First-principles data

formula	space group	functional	remark	net magnetic moment [μB per formula unit]
LaGaTe2	P21/m, No. 11	HSE06+D3	-	0.00
Tl2GaTiCl6	P-1, No. 2	r2SCAN+U+rVV10	-	1.0
β-NiMn	-	PBE	-	4.39
Fe2Zn5	P4/mbm, No. 127	r2SCAN	-	0.00
ZnBe4Te5	I-4	r2SCAN+rVV10	-	0.00
MnCo4Ni3	P-4m2, No. 115	PBE	another spin order may be lower	11.83
Sr3Fe2MoO9	C2/m, No. 12	r2SCAN	-	0.00
C18H30CoN8O10	P-1, No. 2	r2SCAN+rVV10	-	3.00
GdCuO2	Ibam, No. 72	PBE+U	-	0.00
BiZnO2Cl	P4mm, No. 99	HSE06+D3	-	0.00
Ba2HfFeO6	Fm-3m	SCAN	other calculations of this phase find no net moment	4.0
Li2VS2	Fmm2, No. 42	SCAN	another spin order may be lower	2.00
Mn2CuGa	P4/mmm	WC	other calculations of this phase find no net moment	5.39
cubic perovskite TlNiF3	-	v2-sregTM	-	0.00
La3SnN	P63/mmc	r2SCAN	the magnetic order is undecided	0.31
rubidium hydroxide	Cmc21, No. 36	r2SCAN+rVV10	-	0.00
FeCo3B4	Cmc21, No. 36	r2SCAN	another spin order may be lower	1.03
MnCo3Ga2	P-3m1	r2SCAN	-	0.00
chalcopyrite silver indium ditelluride	-	r2SCAN+rVV10	-	0.00
CaBi16Ni7O48	C2/m, No. 12	r2SCAN+U	the magnetic order is undecided	1.98
La3Mg4Ge4	Immm, No. 71	r2SCAN	-	0.71
Y2ZnCo3	R-3m, No. 166	PBEsol	another spin order may be lower	1.51
Fe3CuBe2Si2	P-4m2, No. 115	r2SCAN	-	1.17
L12 MnPt3	Pm-3m	PBE	-	4.29
Ta2NiO4Se2	Pmm2, No. 25	r2SCAN+rVV10	-	0.00
LaPt2Si2	P4/nmm, No. 129	r2SCAN	-	0.00
Sn3VS3Se5	P3m1, No. 156	GAM	another spin order may be lower	1.83
Gd2AsI2	P-3m1, No. 164	r2SCAN+rVV10	the magnetic order is undecided	0.00
TiTe5	Cmcm, No. 63	optB86b-vdW	-	0.00
Zr2W3B14	P-6m2, No. 187	r2SCAN	-	0.00
CaMnFeGe2	I-4m2, No. 119	HSE06	other calculations of this phase find no net moment	6.36
dirubidium trimolybdate	C2/c, No. 15	r2SCAN	-	0.00